MnSbO₄ (Cm), 121Sb Mössbauer spectroscopy / r²SCAN / average isomer shift relative to InSb 7.94 mm/s
Ba₁₀Sb₄O₃ (I4/mmm), 121Sb Mössbauer spectroscopy / r2SCAN+rVV10 / average isomer shift relative to InSb 1.30 mm/s
Sb₂OSe₂ (C2/m), 121Sb Mössbauer spectroscopy / r2SCAN+rVV10 / average isomer shift relative to InSb -5.20 mm/s
Ca6Si2Sb (Immm), 121Sb Mössbauer spectrum / r²SCAN / average isomer shift relative to InSb 1.08 mm/s